Computed values

Nd6IrO12 (R-3) | r²SCAN | nearest neighbours (Ir–O): 1.96 Å | nearest neighbours (Nd–O): 2.30 Å
Tl2HgPaI6 (R3) | r2SCAN+rVV10 | nearest neighbours (Pa–I): 3.02 Å | nearest neighbours (Tl–I): 3.42 Å | nearest neighbours (Tl–Hg): 3.46 Å
RbV2SbO8 (C2/m) | r²SCAN | nearest neighbours (V–O): 1.61 Å | nearest neighbours (Sb–O): 1.97 Å | nearest neighbours (Rb–O): 2.98 Å
LaSc5Ru4 (P4/mmm) | r²SCAN | nearest neighbours (Sc–Ru): 2.69 Å | nearest neighbours (La–La): 3.23 Å
La8MgNi2Al (Imm2) | r²SCAN | nearest neighbours (La–Ni): 2.89 Å | nearest neighbours (Al–Al): 3.00 Å | nearest neighbours (Mg–Mg): 3.01 Å | nearest neighbours (La–Al): 3.38 Å | nearest neighbours (La–Mg): 3.50 Å
Ba2MgAs2 (Ibam) | r2SCAN+rVV10 | nearest neighbours (Mg–As): 2.68 Å | nearest neighbours (Ba–As): 3.33 Å
CsSmSe2 (R-3m) | r2SCAN+rVV10 | nearest neighbours (Sm–Se): 2.94 Å | nearest neighbours (Cs–Se): 3.58 Å
PbMnTeO6 (P312) | r2SCAN+U | nearest neighbours (Mn–O): 1.91 Å | nearest neighbours (Te–O): 1.93 Å | nearest neighbours (Pb–O): 2.55 Å
Ta4RhIr3 (Pmmm) | r²SCAN | nearest neighbours (Ta–Ir): 2.78 Å | nearest neighbours (Ta–Rh): 2.79 Å
Ti3NbIn2 (P-3m1) | r²SCAN | nearest neighbours (Ti–In): 2.79 Å | nearest neighbours (Ti–Nb): 2.88 Å
Ag2CuSiS4 (I-4) | r²SCAN | nearest neighbours (Si–S): 2.14 Å | nearest neighbours (Cu–S): 2.28 Å | nearest neighbours (Ag–S): 2.52 Å
PdSb2 (Pnnm) | r²SCAN | nearest neighbours (Pd–Sb): 2.66 Å
BiScBr6 (C2) | r2SCAN+rVV10 | nearest neighbours (Sc–Br): 2.65 Å | nearest neighbours (Bi–Br): 2.85 Å
ScCuB (Cmcm) | r²SCAN | nearest neighbours (B–B): 1.77 Å | nearest neighbours (Cu–B): 2.44 Å | nearest neighbours (Sc–B): 2.49 Å
Y2CoAl3 (R-3m) | r²SCAN | nearest neighbours (Co–Al): 2.70 Å | nearest neighbours (Y–Al): 3.16 Å
Y4SbSe2 (Cmcm) | r2SCAN+rVV10 | nearest neighbours (Y–Se): 2.76 Å | nearest neighbours (Y–Sb): 3.04 Å
La3IrGa3Ge2 (P-62m) | r²SCAN | nearest neighbours (Ir–Ga): 2.70 Å | nearest neighbours (Ga–Ge): 2.95 Å | nearest neighbours (La–Ir): 2.98 Å
Au5Sn (P-1) | r²SCAN | nearest neighbours (Au–Au): 2.90 Å | nearest neighbours (Au–Sn): 2.95 Å
ZnIn2SnCl6 (P1) | r2SCAN+rVV10 | nearest neighbours (Zn–Cl): 2.23 Å | nearest neighbours (Sn–Cl): 2.47 Å | nearest neighbours (In–Cl): 2.84 Å
Ti2Rh5Ga (Pbam) | r²SCAN | nearest neighbours (Rh–Ga): 2.53 Å | nearest neighbours (Ti–Rh): 2.63 Å
Tl3SmY2Se6 (C2/m) | r2SCAN+rVV10 | nearest neighbours (Y–Se): 2.87 Å | nearest neighbours (Sm–Se): 2.91 Å | nearest neighbours (Tl–Se): 3.27 Å
HoAgZrS4 (Imma) | r²SCAN | nearest neighbours (Ag–S): 2.53 Å | nearest neighbours (Zr–S): 2.56 Å | nearest neighbours (Ho–S): 2.70 Å
Li3Hg (Fm-3m) | r²SCAN | nearest neighbours (Li–Hg): 2.82 Å | nearest neighbours (Li–Li): 2.82 Å
Rh4PdPt4 (I4/mmm) | r²SCAN | nearest neighbours (Pd–Pt): 2.72 Å | nearest neighbours (Rh–Pt): 2.73 Å